Computed values

RhPt2Ga2 (P-3m1)
functional: DFT (r2SCAN)
average net Bader charge per Rh atom: -0.36 e
average net Bader charge per Pt atom: -0.66 e
average net Bader charge per Ga atom: 0.83 e

Zn₂HgMgS₄ (No. 121)
functional: DFT (PBEsol)
calculated band-gap energy: 1.54 eV

PtPd₃Si₂ (No. 26)
functional: DFT (r2SCAN)
Fermi-level density of states: 0.18 per eV per atom

Cmc21 Mg2PN3(100) on Fm-3m PbSe(110)
functional: r²SCAN+rVV10 with HSE06 band edges
valence band step from the substrate to the film: -0.88 eV

V₄SrK₂O₁₂ (No. 125)
functional: r²SCAN shifted to the HSE06 gap
ordinary-ray index of refraction at a wavelength of 589 nm: 1.88
refractive index nc at 589 nm: 1.95

Cu₃AuMg₂ (No. 166)
functional: DFT (r2SCAN)
average DOS within approximately ±0.2 eV of the Fermi level: 0.411 states/eV per atom

LaPS (No. 62)
functional: HSE06 + SOC
S (undoped, τ ∝ 1/DOS, 600 K): -619 μV/K
S (undoped, τ ∝ 1/DOS, 900 K): -419 μV/K

YPdPt2Si2 (P-3m1)
functional: DFT (r2SCAN)
product of resistivity and electron mean free path along the least favourable axis: 96.8 ×10⁻¹⁶ Ω m²

V4SnSiC2 (P-6m2)
functional: DFT (r2SCAN)
DOS-weighted average of E − EF over occupied Si 3p states: -3.68 eV
2p orbital population per C atom (occupied states): 3.3
DOS-weighted average of E − EF over occupied C 2p states: -4.59 eV

Ge₃Sn₈C (No. 156), (0001) in-plane biaxial strain of +3%, no out-of-plane cell relaxation
functional: MS2
average DOS within approximately ±0.4 eV of the Fermi level: 0.173 states/eV per atom

Al₅Sc₃O₁₂ (No. 230), gap: G0W0, wavelength: 193, thickness: 500
functional: G0W0@r²SCAN
calculated G0W0 band gap used for the scissor correction of the spectrum: 7.11 eV

Ga₂B₂As₃Sb (No. 160)
functional: DFT (r2SCAN)
remark: without LO-TO splitting
top zone-centre optical mode: 654 cm⁻¹